ZrTe2 in P-3m1 | vdW-DF-cx | E_exf per unit area 28.2 meV Å⁻²
NiPdSe4 in P2/m | r2SCAN+rVV10 | E_exf per unit area 29.7 meV Å⁻² | E_exfoliation 115 meV/atom | ionisation energy of the monolayer 5.41 eV | monolayer electron affinity 5.05 eV
InYTe₃ in R3m | r2SCAN+rVV10 | E_exf per unit area 23.5 meV Å⁻² | exfoliation energy excluding the vdW contribution 10.24 meV Å⁻²
copper(II) metasilicate (CuSiO₃) in Pmma | r2SCAN+rVV10 | E_exf per unit area 36.2 meV Å⁻² | exfoliation energy excluding the vdW contribution 16.0 meV Å⁻²
CeSrBr₆ in C2/c | r2SCAN+rVV10 | E_exf per unit area 9.3 meV Å⁻² | E_exfoliation 56 meV/atom | ionisation energy of the monolayer 7.90 eV | monolayer electron affinity 6.29 eV
Ga₂RaI₆ in R3 | r2SCAN+rVV10 | E_exf per unit area 9.9 meV Å⁻² | E_exfoliation 56 meV/atom | ionisation energy of the monolayer 6.56 eV | monolayer electron affinity 3.41 eV
GeNb₂Te₄ in P2₁/c | r2SCAN+D4 | E_exf per unit area 16.2 meV Å⁻² | exfoliation energy excluding the vdW contribution 4.34 meV Å⁻²
lutetium oxide chloride (LuOCl) in R3̄m | r2SCAN+rVV10 | E_exf per unit area 13.9 meV Å⁻² | E_exfoliation 27 meV/atom | ionisation energy of the monolayer 8.22 eV | monolayer electron affinity 3.16 eV
GaCoBa in P2₁/m | r2SCAN+rVV10 | E_exf per unit area 33.0 meV Å⁻² | E_exfoliation 104 meV/atom | monolayer density of states at the Fermi level 0.55 per eV per atom | work function W of the 2D sheet 2.44 eV | net magnetisation M of the isolated layer 1.4 μB per formula unit
Ge₂As₂Te₅ in P3̄m1 | r2SCAN+rVV10 | E_exf per unit area 20.6 meV Å⁻² | E_exfoliation 34 meV/atom | ionisation energy of the monolayer 4.72 eV
BaSrAu in I4mm | r2SCAN+rVV10 | E_exf per unit area 52.3 meV Å⁻² | E_exfoliation 270 meV/atom | monolayer density of states at the Fermi level 0.59 per eV per atom | vacuum level difference between the two sides of the monolayer 0.15 eV | net magnetisation M of the isolated layer 0.59 μB per formula unit
Np2VCl8 in C2/m | r2SCAN+U+rVV10 | E_exf per unit area 12.2 meV Å⁻² | E_exfoliation 51 meV/atom | exfoliation energy from a more stable stacking 13.7 meV Å⁻²
Bi2OSe2 in C2/m | r2SCAN+D4 | E_exf per unit area 24.6 meV Å⁻² | exfoliation energy excluding the vdW contribution 12.26 meV Å⁻²
HgC₁₀N₂H₈Br₂ in Cmmm | r2SCAN+rVV10 | E_exf per unit area 19.0 meV Å⁻² | E_exfoliation 37 meV/atom | ionisation energy of the monolayer 5.13 eV
VTe₄I in P1̄ | r2SCAN+rVV10 | E_exf per unit area 18.2 meV Å⁻² | E_exfoliation 84 meV/atom | ionisation energy of the monolayer 5.10 eV
zinc(II) chloride (ZnCl₂) in P4₂/nmc | r2SCAN+rVV10 | E_exf per unit area 12.8 meV Å⁻² | E_exfoliation 57 meV/atom | ionisation energy of the monolayer 8.10 eV | monolayer electron affinity 3.06 eV | single-layer thickness (outermost atoms, center to center) 2.73 Å